Calculated properties

hexagonal YAgAs in #194 by TPSS -> unit cell volume 125.6 Å³, number of atoms in the cell 6
rhombohedral hafnium tin carbide (Hf2SnC) in #166 by r2SCAN -> unit cell volume (hexagonal axes) 210.4 Å³, number of atoms in the cell 12
orthorhombic Mg2CdTe3 in #36 by HSE06 -> unit cell volume 821.4 Å³, number of formula units Z 4
MgAg2In in P4/mmm by r2SCAN -> unit cell volume 76.08 Å³, number of atoms in the cell 4
SiGe7 in P-43m by Tersoff (force field) -> unit-cell volume (8 atoms) 178.2 Å³
rhombohedral Ti2Ga2O in #166 by r2SCAN -> conventional cell volume (hexagonal axes, 15 atoms) 205.2 Å³
tetragonal Ru2RhNiAl4 in #99 by r²SCAN+rVV10 -> conventional cell volume 102.6 Å³, number of atoms in the cell 8
rhombohedral MgHgZn3S5 in #160 by PBEsol -> unit cell volume (hexagonal axes) 629.9 Å³, number of formula units Z 3
orthorhombic La3SnN in #44 by r2SCAN -> unit-cell volume (Z = 2) 288.2 Å³
AlGaSe3 in Cc by HSE06 -> volume of the conventional unit cell (20 atoms) 564.3 Å³, volume per atom 28.21 Å³
tetragonal TaRuCu2 in #139 by vdW-DF -> unit cell volume (8 atoms) 115.8 Å³
HfWO4 in Pmn21 by r2SCAN -> unit cell volume (Z = 6) 426.2 Å³